Simulation summary

[optB86b-vdW] trigonal Ti2TaV3C4 (P-3m1) (remark: another spin order may be lower): total magnetic moment = 1.82 μB/formula unit
[r²SCAN] orthorhombic Ba2CoAgN2 (Pmmm): magnetic moment = 0.00 μB per formula unit
[r²SCAN] trigonal Li2Cr2Al2O7 (P-31c): total magnetic moment = 0.00 μB per formula unit
[LDA] orthorhombic Ni2IrGa2 (Immm): total spin moment per formula unit = 0.00 μB